DFT results

LiMnSbSe4 (I-4) was studied in r2SCAN, where its magnetic moment equals 0.00 μB per atom.
Within PBEsol, Pb3Zn4S4 (P3m1) is found to have a magnetic moment of 0.00 μB per atom.
HgCdS2 (P3m1) was studied in r2SCAN, where its magnetic moment equals 0.00 μB per atom.
LuU2O6 (P-1) was studied in r2SCAN, where its magnetic moment equals 0.33 μB per atom.
CoSbS (P213) was studied in r²SCAN+rVV10, where its magnetic moment equals 0.00 μB per atom.
Within HSE06, monoclinic CuNiO<sub>2</sub> (C2/m) is found to have a magnetic moment of 0.00 μB per atom.
Within r2SCAN, tetragonal cesium metatantalate (P4mm) is found to have a magnetic moment of 0.00 μB per atom.
Within r2SCAN, Cs2ZnCoO4 (I-4) is found to have a magnetic moment of 0.00 μB per atom.
Within r2SCAN, Y3Tl4Ge (I4/mcm) is found to have a magnetic moment of 0.00 μB per atom.
Within r2SCAN, monoclinic samarium orthoniobate (P2<sub>1</sub>/c) (remark: 4f moments left out) is found to have a magnetic moment of 0.00 μB per atom.
Within r²SCAN+rVV10, cubic Pt<sub>2</sub>TiSn (Fm-3m) is found to have a magnetic moment of 0.00 μB per atom.
Within r²SCAN+rVV10, TiOF2 (Cmcm) is found to have a magnetic moment of 0.00 μB per atom.
orthorhombic BiFeO<sub>4</sub> (Cmmm) was studied in r2SCAN, where its magnetic moment equals 0.00 μB per atom.
trigonal NaLi<sub>2</sub>F<sub>3</sub> (P-3m1) was studied in r2SCAN, where its magnetic moment equals 0.00 μB per atom.
Within r2SCAN, hexagonal TmRu<sub>3</sub>B<sub>2</sub> (P6/mmm) (remark: 4f moments left out) is found to have a magnetic moment of 0.00 μB per atom.
Within r2SCAN, hexagonal disodium trithiocarbonate (P-62m) is found to have a magnetic moment of 0.00 μB per atom.